First-principles data

We ran r²SCAN on the (01-15) surface of AgCoS2 in R-3m (ending in half a plane of Ag over S, from the bulk band edges) and found that its surface ionization potential is 5.3 eV.
When the (10-1) facet of C4H6CdClN3O3S in P-1, no. 2 (outermost layer O (out of OH), subsurface H (out of HS), S (out of HS), CO2H, H (out of OH) and C, from the bulk band edges) is calculated with r2SCAN+rVV10, the surface ionization potential is 7.9 eV.
When the (011) facet of Ba1 Cu1 S3 Sc1 in Cmcm, no. 63 (outermost layer Cu, subsurface 2 S, from the bulk band edges) is calculated with HSE06, the surface ionization potential is 5.7 eV.
When the (110) surface of Bi2Si2O7 in C2/m (16.7 Å film) is calculated with GGA-PBEsol, the surface ionization potential is 6.2 eV.
When the (110) facet of Mg1 Nb2 O4 in Pbcm, no. 57 (outermost layer Nb2O, subsurface 3 O, from the bulk band edges) is calculated with HSE06, the surface ionization potential is 4.1 eV.
We ran r2SCAN+rVV10 on the (001) surface of GaAlSb2 in I-42d (ending in half a plane of Sb over GaAl, from the bulk band edges) and found that its surface ionization potential is 4.9 eV.
When the (10-10) surface of BaPtF6 in R-3m (ending in F over 2 F and BaPt, from the bulk band edges) is calculated with r²SCAN, the surface ionization potential is 8.1 eV.
When a sheet of SrH2S2 is calculated with rVV10, the ionization potential is 5.4 eV.
When the (001) facet of Cu2 In2 S1 Se3 in C2, no. 5 (outermost layer Cu, subsurface Se, from the bulk band edges) is calculated with HSE06, the surface ionization potential is 5.6 eV.
When the (10-10) facet of ordered Mg0.8Cd0.2Te in P3m1, no. 156 (outermost layer Mg3Cd2Te5, subsurface Mg5Te5, from the bulk band edges) is calculated with HSE06, the surface ionization potential is 6.1 eV.
We ran HSE06 on the (100) facet of magnesium metaborate in C2/c, no. 15 (outermost layer B, subsurface 2 O, from the bulk band edges) and found that its surface ionization potential is 7.9 eV.
When a (10-10) thin film of Mg1 O6 Sc2 Sn1 (thickness: approx. 9 Å, indexing: ordered cell, substitution: In for outermost Sc) is calculated with SOGGA, the ionization potential is 5.8 eV.
When the (100) surface of BiRhS in P213 (ending in BiS over Rh, from the bulk band edges) is calculated with r²SCAN, the surface ionization potential is 4.9 eV.
We ran HSE06 on the (010) facet of Ba4 Mn3 O10 in Cmce, no. 64 (outermost layer BaO, subsurface Mn, from the bulk band edges) and found that its surface ionization potential is 4.6 eV.
When the (001) facet of zirconium molybdate in C2/m, no. 12 (outermost layer O, subsurface Mo, from the bulk band edges) is calculated with r2SCAN+rVV10, the surface ionization potential is 9.1 eV.
When the (102) surface of Na5Mg10In4GaTe20 in P21 is calculated with r2SCAN+rVV10, the surface ionization potential is 5.5 eV.
When a sheet of Sc2Sb2Se3Te3 in Cm (2 layers) is calculated with HSE06+D3(BJ) (remark: doubtful), the surface ionization potential is 4.3 eV.
When the (120) facet of potassium metavanadate in Pbcm, no. 57 (outermost layer O, subsurface O and O, from the bulk band edges) is calculated with HSE06, the surface ionization potential is 8.5 eV.
We ran HSE06 on the (010) surface of CrF5 in Pbcm (ending in 2 F over F and Cr, from the bulk band edges) and found that its surface ionization potential is 11.0 eV.
We ran HSE06 on the (10-11) facet of Ba3 In1 La1 O6 in R-3c, no. 167 (outermost layer a half layer of BaLa, subsurface O, from the bulk band edges) and found that its surface ionization potential is 3.8 eV.
When the (10-10) facet of Bi3 O6 Sc1 in R-3, no. 148 (outermost layer Bi, subsurface Bi, O (out of 3 O), O, 2 O (out of 3 O) and BiO, from the bulk band edges) is calculated with r²SCAN, the surface ionization potential is 4.9 eV.
When the (001) facet of C13H14Cl2N2Zn in P21/m, no. 11 (outermost layer 2 H, subsurface 2 H and H2Cl, from the bulk band edges) is calculated with HSE06, the surface ionization potential is 7.0 eV.
We ran r²SCAN on the (100) facet of half-Heusler ZrPtSn (outermost layer ZrSn, subsurface Pt, from the bulk band edges) and found that its surface ionization potential is 4.4 eV.
When the (01-12) facet of calcium zirconate in R-3, no. 148 (outermost layer O, subsurface O and Ca, from the bulk band edges) is calculated with HSE06, the surface ionization potential is 6.5 eV.
We ran HSE06 on the (101) surface of CaV3O8 in C2/m (ending in O over O and 2 O, from the bulk band edges) and found that its surface ionization potential is 7.8 eV.
When a two-dimensional (2D) nanosheet of Be1 Cl6 Sb1 Tl1 in P3, no. 143 (1 layer thick) is calculated with rVV10 (remark: doubtful), the surface ionization potential is 4.8 eV.
We ran r2SCAN+rVV10 on the (1110) facet of Be4 Cd1 Te5 in I-4m2, no. 119 (outermost layer Te, subsurface CdBe4Te3, from the bulk band edges) and found that its surface ionization potential is 5.2 eV.
We ran HSE06 on the (010) facet of Ba1 Rh2 Si9 in C2/c, no. 15 (outermost layer a half layer of Si, subsurface Ba, from the bulk band edges) and found that its surface ionization potential is 4.9 eV.
When the (110) surface of Cu5O2(AsO4)2 in P-1 (ending in CuO over O, from the bulk band edges) is calculated with r²SCAN, the surface ionization potential is 6.2 eV.
We ran r2SCAN+D4 on the (210) surface of La2ZnO4 in Pnma and found that its surface ionization potential is 5.0 eV.
When the (001) facet of Br5 Sn2 Tl1 in I4/mcm, no. 140 (outermost layer a half layer of Sn2Br, subsurface 2 Br, from the bulk band edges) is calculated with r2SCAN+rVV10, the surface ionization potential is 5.9 eV.
When the (001) facet of Er1 P1 S1 in Pnma, no. 62 (outermost layer 2 S, subsurface Er, from the bulk band edges) is calculated with HSE06 (remark: 4f levels left out), the surface ionization potential is 5.8 eV.